{"formula": "Rb2NaHoF6", "sg": "I4/m", "xc": "r2SCAN", "high-frequency dielectric constant": 2.06, "ionic dielectric constant ε_ion": 6.68, "refr. index": 1.44, "optical birefringence": 0.002, "sub-bandgap reflectance": 0.032, "electronic polarizability [Å³ per formula unit]": 10.6}
{"formula": "Sr2Cr3O8", "sg": "P-1", "xc": "r2SCAN+U and HSE06", "high-frequency dielectric constant": 4.78, "ionic dielectric constant ε_ion": 10.3, "refr. index": 2.19, "optical birefringence": 0.460, "sub-bandgap reflectance": 0.139, "electronic polarizability [Å³ per formula unit]": 21.9}